Computed values

Within PET-OMat-S (machine-learned potential), ScBiS3 (P-1) (P-1 order with 58% unlike pairs) is found to have a volume of 25.5 Å³/atom.

Within r²SCAN, SrPd2Sn2 (P21/m) is found to have a volume of 23.3 Å³/atom.